Simulation summary

Crystal; Symmetry; Theory; Remark; Result
In2GaAlTe4; C2; r²SCAN+rVV10; without LO-TO splitting; highest zone-center phonon frequency 316 cm-1
ZrIr4Zn2Sn; P4/mmm; r2SCAN; -; formation energy -0.49 eV/atom